Calculated properties

Task: estimate the r2SCAN meta-GGA result for BaSbP₂O₈ in P3̄.
Answer: electrons per atom (filled shells, Ba 5p) 6.0, band centre from the valence band top (filled shells, Ba 5p) -12.45 eV, electrons per atom (filled shells, Sb 5s) 1.3, band centre from the valence band top (filled shells, Sb 5s) -7.68 eV, electrons per atom (filled shells, Sb 5p) 1.2 and band centre from the valence band top (filled shells, Sb 5p) -7.92 eV

Q: What does r2SCAN meta-GGA give for InRhEr in P6̄2m?
A: The electrons per atom (filled shells, In 5p) is 2.1 and the band centre from the Fermi level (filled shells, In 5p) is -2.73 eV.